Simulation summary

hybrid DFT (HSE06) run on BaMgGe (Pnma) finished: conventional cell volume = 340.0 Å³, number of atoms in the cell = 12
vdW-DF3-opt2 run on AgCaCu4 (F-43m) finished: volume of the conventional unit cell = 356.3 Å³, number of atoms in the cell = 24, volume per atom = 14.85 Å³
DFT (r2SCAN) run on LaH3 (P63/mmc) finished: unit-cell volume (Z = 2) = 98.32 Å³
DFT (PBEsol) run on Mg2Mo4NiRh5 (I4/mmm) finished: unit cell volume (24 atoms) = 341.2 Å³
r2SCAN+rVV10 run on Te2Zr3 (I4/mmm) finished: unit cell volume = 256.1 Å³, number of atoms in the cell = 10, volume per atom = 25.61 Å³
r2SCAN+SOC run on In2C3N6 (R-3c) finished: conventional cell volume (hexagonal axes) = 929.7 Å³, number of atoms in the cell = 66, volume per atom = 14.09 Å³
DFT (r2SCAN) run on Ti7N8 (P4/mmm) finished: unit cell volume (Z = 1) = 150.2 Å³, volume per atom = 10.01 Å³
DFT (r2SCAN) run on Cd3Zr5 (P4/mmm) finished: unit cell volume = 176.9 Å³, number of formula units Z = 1, volume per atom = 22.11 Å³
DFT (r2SCAN) run on BaS6 (C2/c) finished: unit cell volume (Z = 4) = 777.7 Å³
HSE06+D3 run on BrILu2S2 (Pmm2) finished: unit cell volume = 187.7 Å³, number of formula units Z = 1
PET-OMat-S (machine-learned potential) run on Ba2Au2AsP (Amm2) finished: volume of the unit cell = 328.8 Å³, number of formula units Z = 2, volume per atom = 27.40 Å³
DFT (r2SCAN) run on Nd2Os3Si9Sr (Fmm2) finished: conventional cell volume (60 atoms) = 1085 Å³
PET-OMAD-S (machine-learned potential) run on scheelite-type O4ScV (I4_1/a) finished: volume of the unit cell = 246.6 Å³, number of atoms in the cell = 24, volume per atom = 10.28 Å³
r2SCAN+rVV10 run on CaCl6Rb4 (R-3c) finished: cell volume (hexagonal axes) = 2097 Å³, number of formula units Z = 6
DFT (PBEsol) run on orthorhombic O5V2 (Pmmn) finished: unit-cell volume (Z = 2) = 178.0 Å³
DFT (r2SCAN) run on Al2Cl6Tc (Fm-3m) finished: unit cell volume = 918.7 Å³, number of atoms in the cell = 36, volume per atom = 25.52 Å³
DFT (r2SCAN) run on Sr4MgZnN4 (Cmmm) finished: conventional cell volume = 392.4 Å³, number of atoms in the cell = 20
DFT (r2SCAN) run on Rh2Si2Sm (I4/mmm) finished: cell volume V = 166.3 Å³, number of formula units Z = 2, volume per atom = 16.63 Å³
AM05 run on ordered Al0.25Ga0.75N (P3m1) finished: cell volume V = 90.02 Å³, number of atoms in the cell = 8
PET-OMat-S (machine-learned potential) run on Cu5Rh (P4/mmm) finished: unit cell volume (Z = 1) = 73.62 Å³, volume per atom = 12.27 Å³
HISS+SOC run on K2GaBiO4 (P2/m) finished: volume of the unit cell (8 atoms) = 116.8 Å³
DFT (PBEsol) run on GeSi2Sn (Cm) finished: volume of the unit cell = 152.1 Å³, number of formula units Z = 2
DFT (r2SCAN) run on Pt4Ta3 (I4/mmm) finished: unit cell volume = 230.6 Å³, number of atoms in the cell = 14
DFT (r2SCAN) run on CaY3 (P-6m2) finished: unit cell volume (4 atoms) = 141.2 Å³